Q: What does HSE06 give for the La 3d5/2 core level of La2MoO6 (I41/acd)?
A: The binding energy from the valence band top is 826.90 eV.

Task: estimate the r2SCAN result for the Se 3d core level of TmAgSe2 (P212121) (reference: 2H-NbSe2, in space group 194).
Answer: binding energy from the valence band top 53.51 eV, binding energy shift 0.41 eV, initial state part of the shift -0.29 eV and screening part of the shift 0.70 eV

Task: estimate the r2SCAN result for the Ga 2p core level of Sr6GaN5 (P63/mcm) (reference: gallium, in space group 64).
Answer: binding energy from the valence band top 1115.82 eV, binding energy shift -0.58 eV, initial state part of the shift -1.66 eV and screening part of the shift 1.07 eV

Task: estimate the r2SCAN result for the Se 3d core level of ordered CdTe0.5Se0.5 (P-4m2) (reference: 2H-NbSe2, in space group 194).
Answer: binding energy from the valence band top 53.31 eV, binding energy shift 0.21 eV, initial state part of the shift -0.34 eV and screening part of the shift 0.55 eV

Q: What does r2SCAN give for the S 2p core level of C4H6PtS6 (P21/c) (reference: 2H-TaS2, in space group 194)?
A: The binding energy from the valence band top is 163.20 eV, the binding energy shift is 2.39 eV, the initial state part of the shift is 1.44 eV and the screening part of the shift is 0.94 eV.

Q: What does HSE06 give for the Zn 2p3/2 core level of cubic spinel ZnGa2O4?
A: The binding energy from the valence band top is 1015.94 eV.

Q: What does HSE06 give for the N 1s core level of Sr3P6O6N8 (P-3)?
A: The binding energy from the valence band top is 395.41 eV.

Q: What does r2SCAN give for the Si 2p core level of 15R-SiC (R3m) (reference: silicon, in space group 227)?
A: The binding energy from the valence band top is 99.11 eV, the binding energy shift is 0.32 eV, the initial state part of the shift is -0.48 eV and the screening part of the shift is 0.80 eV.

Q: What does r2SCAN give for the P 2p core level of ZrSn(PO4)2 (C2/m) (reference: CoP, in space group 62)?
A: The binding energy from the valence band top is 131.43 eV, the binding energy shift is 1.93 eV, the initial state part of the shift is -0.57 eV and the screening part of the shift is 2.50 eV.

Task: estimate the r2SCAN result for the O 1s core level of TeO3 (R-3c) (reference: IrO2, in space group 136).
Answer: binding energy from the valence band top 528.43 eV, binding energy shift -1.57 eV, initial state part of the shift -3.19 eV and screening part of the shift 1.62 eV

Task: estimate the r2SCAN+U result for the Sr 3d5/2 core level of Sr2CoMoO6 (C2/m).
Answer: binding energy from the valence band top 132.42 eV

Task: estimate the HSE06 result for the Zr 3d5/2 core level of ordered Hf0.75Zr0.25O2 (I-42m).
Answer: binding energy from the valence band top 177.98 eV

Q: What does HSE06 give for the In 3d5/2 core level of hexagonal InGaO3 (P63/mmc)?
A: The binding energy from the valence band top is 439.18 eV.

Q: What does r2SCAN give for the Sb 3d core level of cubic GaSb (reference: antimony, in space group 166)?
A: The binding energy from the valence band top is 527.80 eV, the binding energy shift is -0.40 eV, the initial state part of the shift is -0.76 eV and the screening part of the shift is 0.36 eV.

Task: estimate the r2SCAN result for the O 1s core level of CaWO4 (I41/a) (reference: IrO2, in space group 136).
Answer: binding energy from the valence band top 528.13 eV, binding energy shift -1.87 eV, initial state part of the shift -3.49 eV and screening part of the shift 1.63 eV